Calculated properties

O3TeTl2 [C2] was studied in DFT-r2SCAN, where its m*e along the lightest axis equals 1.11 m_e, its effective electron mass mn* in the direction of largest mass equals 1.72 m_e, its DOS effective mass of electrons mde equals 4.14 m_e, its CB to CB+1 separation ΔE at the CBM k-point equals 0.36 eV, its minimum CB to CB+1 separation ΔE_min around the CBM equals 0.08 eV and its effective hole mass mh* along the direction of smallest mass equals 1.68 m_e.